Simulation summary

* YCuIn [C2/m]: r²SCAN unit-cell volume (12 atoms) 256.3 Å³
* rhombohedral F6 Mn1 Ti1 [R-3, No. 148]: PBE volume of the conventional unit cell (hexagonal axes, 24 atoms) 379.0 Å³, volume per atom 15.79 Å³
* tetragonal Al1 Mo1 Rh2 [I4/mmm, No. 139]: r²SCAN (remark: doubtful) unit cell volume (8 atoms) 114.1 Å³
* tetragonal Cr1 Mo1 W2 [P4/mmm, No. 123]: r²SCAN cell volume V 59.09 Å³, number of formula units Z 1
* cubic Mo1 Ti1 Zr2 [Fm-3m, No. 225]: PBEsol unit cell volume 296.9 Å³, number of formula units Z 4
* tetragonal B1 In1 O8 P2 [I-4, No. 82]: r²SCAN cell volume (Z = 4) 635.5 Å³
* hexagonal Ag2 As1 Ba2 P1 [P-6m2, No. 187]: SevenNet-0 (machine-learned potential) conventional cell volume 166.9 Å³, number of formula units Z 1
* Tb2Pd5Ge2 [P4/mmm]: r²SCAN unit cell volume 159.5 Å³, number of atoms in the cell 9, volume per atom 17.72 Å³
* orthorhombic B1 Cs1 Na2 O3 [Pmmn, No. 59]: PBE unit cell volume 210.1 Å³, number of formula units Z 2
* tetragonal Ca2 Cu1 In1 [I4/mcm, No. 140]: r²SCAN cell volume (32 atoms) 855.7 Å³
* monoclinic Hf2 Pt1 S2 Se3 Te1 [Cm, No. 8]: r²SCAN+D3(BJ) cell volume V (Z = 2) 434.3 Å³, volume per atom 24.13 Å³
* rhombohedral Hg2 S1 Te4 Zn3 [R3m, No. 160]: LDA unit cell volume (hexagonal axes) 842.1 Å³, number of formula units Z 3
* tetragonal Au4 Pd1 Pt4 [I4/mmm, No. 139]: r²SCAN unit cell volume (Z = 2) 291.2 Å³
* trigonal Cu1 S1 Se1 Zn1 [P3m1, No. 156]: PBE cell volume (Z = 1) 82.27 Å³
* Er3RhZn2 [P-3m1]: r²SCAN unit cell volume (6 atoms) 123.5 Å³
* orthorhombic Br3 K2 Tl1 [Immm, No. 71]: HSE06 unit cell volume (12 atoms) 451.0 Å³, volume per atom 37.58 Å³